Simulation summary

ScCo<sub>8</sub> (space group I4/mmm) by DFT-r2SCAN => cell volume (18 atoms) 211.5 Å³
LiBa<sub>4</sub>Mo<sub>2</sub>N<sub>7</sub> (space group P2/c) by DFT-r2SCAN => cell volume (Z = 4) 1029 Å³
CdHg<sub>2</sub>ZnS<sub>4</sub> (space group C2) by PET-OMAD-S (machine-learned potential) => cell volume 375.3 Å³, number of formula units Z 2
Fe<sub>2</sub>CoAl (space group P4/nmm) by DFT-r2SCAN => cell volume 93.52 Å³, number of atoms in the cell 8
RuNiGe<sub>2</sub> (space group Pmc2<sub>1</sub>) by DFT-PBEsol => cell volume 110.3 Å³, number of atoms in the cell 8
rhombohedral perovskite LaGaO<sub>3</sub> by DFT-PBEsol => cell volume (hexagonal axes, 30 atoms) 350.6 Å³
ArCsZnCl3 (space group P-1) by DFT-r2SCAN => cell volume 387.6 Å³, number of atoms in the cell 12
La<sub>6</sub>PtBi<sub>2</sub> (space group P-62m) by r2SCAN+rVV10 => cell volume (Z = 1) 290.5 Å³
ordered Cs<sub>0.75</sub>Rb<sub>1.25</sub>Te (space group Pm) by HISS+SOC => cell volume (12 atoms) 595.2 Å³
Ca<sub>4</sub>As<sub>2</sub>HI (space group R-3m) by r2SCAN+SOC => cell volume (hexagonal axes, Z = 3) 640.0 Å³
Rb3LaAc2S6 (space group C2/m) by r2SCAN+rVV10 => cell volume 762.7 Å³, number of atoms in the cell 24
Pb2GaVO6 (space group P4/mmm) by PET-OMat-S (machine-learned potential) => cell volume (10 atoms) 121.9 Å³, volume per atom 12.19 Å³
Sr<sub>2</sub>PdCu (space group R3m) by DFT-HSE06 => cell volume (hexagonal axes) 395.1 Å³, number of formula units Z 3, volume per atom 32.92 Å³
Na<sub>3</sub>VO<sub>4</sub> (space group I-42m) by DFT-PBEsol => cell volume (16 atoms) 235.9 Å³
BaMnF<sub>4</sub> (space group I4<sub>1</sub>/amd) by r2SCAN+U => cell volume (24 atoms) 480.5 Å³, volume per atom 20.02 Å³
ordered HgSn<sub>0.5</sub>Ge<sub>0.5</sub>As<sub>2</sub> (space group I-42m) by DFT-r2SCAN => cell volume (16 atoms) 431.8 Å³
Sr<sub>2</sub>TiSnO<sub>6</sub> (space group P4/mmm) by SevenNet-0 (machine-learned potential) => cell volume 130.8 Å³, number of atoms in the cell 10, volume per atom 13.08 Å³
EuAu<sub>2</sub>GeSi (space group I4mm) by DFT-r2SCAN => cell volume (10 atoms) 199.8 Å³, volume per atom 19.98 Å³
Ba<sub>3</sub>Ge<sub>2</sub>Sb<sub>2</sub> (space group Immm) by r2SCAN+rVV10 => cell volume (14 atoms) 489.6 Å³
Rb2CoF4 (space group I4/mmm) by MACE-MPA-0 (machine-learned potential) => cell volume (Z = 2) 253.4 Å³
CoTe<sub>2</sub> (space group Pa-3) by DFT-r2SCAN => cell volume 248.6 Å³, number of formula units Z 4
InAl (space group Pmmn) by PET-MAD-S 1.6 (machine-learned potential) => cell volume 89.96 Å³, number of formula units Z 2
Sc<sub>5</sub>SbSe<sub>2</sub>Te<sub>7</sub> (space group P3m1) by r2SCAN+rVV10 => cell volume (Z = 1) 435.1 Å³
NiAs-type VS by DFT-PBEsol => cell volume (Z = 2) 51.03 Å³, volume per atom 12.76 Å³